1. intermetallic LaRh2GaSn in P4/nmm: r2SCAN density 8.68 g/cm3
2. Sc3VO6 (scandium vanadium oxide) in R-3: r²SCAN+U density 4.07 g/cm3
3. intermetallic Ca2PdAu in Fm-3m: r2SCAN density 7.06 g/cm3, decomposition energy (negative if stable) 37 meV per atom, E_coh 3.67 eV per atom, DOS at the Fermi level 0.51 per eV per atom
4. intermetallic LiZr2Zn3 in R-3m: r2SCAN density 6.37 g/cm3, decomposition energy (negative if stable) 63 meV per atom, E_coh 3.13 eV per atom, DOS at the Fermi level 0.46 per eV per atom
5. CdCoSnSe4 (cadmium cobalt tin selenide) in I-4: r2SCAN (remark: not the ground state) density 5.269 g/cm3, mean nearest-neighbour distance 2.471 Å, lattice parameter along the a axis 5.847 Å, unit-cell edge length c 11.17 Å, mean distance d_avg of the 4 nearest atoms from the Co site 2.414 Å
6. PdTiO4 in P21/c, no spin: r2SCAN density 5.72 g/cm3, E_coh 5.22 eV per atom
7. Mg2ZnCdPt2O8 in Imm2: r2SCAN density 7.617 g/cm3, mean nearest-neighbour distance 2.011 Å, lattice parameter along the a axis 6.017 Å, lattice constant b 6.228 Å, unit-cell edge length c 8.664 Å, Zn–neighbour distance averaged over the 4 closest atoms 2.038 Å
8. amorphous Zr–Hf–Y–Ti–O (16.2 at.% Zr, 10 at.% Hf, 6.5 at.% Y, 1.7 at.% Ti and 65.6 at.% O): r²SCAN+rVV10 (remark: a learned potential made the glass) density 6.622 g/cm3, Young's modulus (Y) 142.014 GPa, average coordination number of the cations 6.585, mean bond distance 2.153 Å, E_form -3.711 eV per atom